Calculated properties

crystal & space group & theory & result \\
\hline
La3BiSe3 & C2/m & r2SCAN+D3(BJ)-ATM & unit cell volume 1018 Å³; number of formula units Z 4; volume per atom 36.34 Å³ \\
tetragonal VFe$_{3}$ intermetallic & I4/mmm & MACE-MPA-0 (machine-learned potential) & unit cell volume (8 atoms) 92.61 Å³ \\
CoNi7Si8 & Pm & r2SCAN & unit cell volume 189.3 Å³; number of formula units Z 1; volume per atom 11.83 Å³ \\
D03 triiron silicide & - & rev-vdW-DF2 & unit cell volume (Z = 4) 173.0 Å³ \\